DFT results

crystal	theory	remark	result
CoPd on top of a-Al2O3	r²SCAN	a learned potential made the glass	electrode work function (WF) after interface cleavage 4.733 eV; ideal work of separation with unrelaxed surfaces 1.203 J/m²
Ba3Zr on amorphous ZrO2	r²SCAN	a learned potential made the glass	electrode work function (WF) after interface cleavage 2.41 eV
Pt3Nb on top of a-ZrO2	r²SCAN	a learned potential made the glass	electrode work function (WF) after interface cleavage 4.68 eV; ideal work of separation with unrelaxed surfaces 2.22 J/m²
crystalline PtRe on top of a-HfO2, with 7 interfacial O atoms per nm²	r²SCAN	a learned potential made the glass	electrode work function (WF) after interface cleavage 6.417 eV; ideal work of separation with unrelaxed surfaces 2.177 J/m²
largely disordered Cd3Ru on top of a-ZrO2, with 7 interfacial O atoms per nm²	r²SCAN	a learned potential made the glass	electrode work function (WF) after interface cleavage 4.905 eV
crystalline W3HfC4 on top of a-HfO2, with 2 interfacial O atoms per nm²	r²SCAN	a learned potential made the glass	electrode work function (WF) after interface cleavage 5.471 eV; ideal work of separation with unrelaxed surfaces 3.432 J/m²
Ba3Al on amorphous ZrO2	r²SCAN	a learned potential made the glass	electrode work function (WF) after interface cleavage 2.39 eV
largely disordered Cd on amorphous ZrO2 with 2 O/nm² between them	r²SCAN	a learned potential made the glass	electrode work function (WF) after interface cleavage 4.871 eV; ideal work of separation with unrelaxed surfaces 2.218 J/m²
crystalline Pt3Ta on top of a-ZrO2	r²SCAN	a learned potential made the glass	electrode work function (WF) after interface cleavage 4.814 eV; ideal work of separation with unrelaxed surfaces 3.206 J/m²
largely disordered Al3Nb on amorphous ZrO2 with 7 O/nm² between them	r²SCAN	a learned potential made the glass	electrode work function (WF) after interface cleavage 4.571 eV
Ni3Si on amorphous ZrO2	r²SCAN	a learned potential made the glass	electrode work function (WF) after interface cleavage 4.403 eV; ideal work of separation with unrelaxed surfaces 1.814 J/m²
crystalline MgTi on top of a-Al2O3	r²SCAN	a learned potential made the glass	electrode work function (WF) after interface cleavage 3.666 eV; ideal work of separation with unrelaxed surfaces 2.994 J/m²
crystalline Ti3ZrC4 on top of a-Al2O3, with 7 interfacial O atoms per nm²	r²SCAN	a learned potential made the glass	electrode work function (WF) after interface cleavage 4.746 eV
Hf on amorphous Al2O3	r²SCAN	a learned potential made the glass	electrode work function (WF) after interface cleavage 3.461 eV; ideal work of separation with unrelaxed surfaces 3.573 J/m²
crystalline Ag3Ni on top of a-ZrO2	r²SCAN	a learned potential made the glass	electrode work function (WF) after interface cleavage 4.414 eV; ideal work of separation with unrelaxed surfaces 0.908 J/m²
largely disordered CrMg on amorphous Al2O3 with 2 O/nm² between them	r²SCAN	a learned potential made the glass	electrode work function (WF) after interface cleavage 3.546 eV; ideal work of separation with unrelaxed surfaces 2.772 J/m²
crystalline VN on top of a-Al2O3, with 2 interfacial O atoms per nm²	r²SCAN	a learned potential made the glass	electrode work function (WF) after interface cleavage 4.752 eV; ideal work of separation with unrelaxed surfaces 2.210 J/m²
Be3W on amorphous Al2O3	r²SCAN	a learned potential made the glass	electrode work function (WF) after interface cleavage 4.095 eV; ideal work of separation with unrelaxed surfaces 2.660 J/m²